Calculated properties

formula; symmetry; method; result
manganese scandium titanium oxide MnScTiO₅; No. 14; r2SCAN+U; "cell volume (Z = 4) 348.8 Å³; volume per atom 10.90 Å³"
Ti3Fe5RuSi3; Imm2; HISS+SOC; "unit cell volume 272.4 Å³; number of formula units Z 2; volume per atom 11.35 Å³"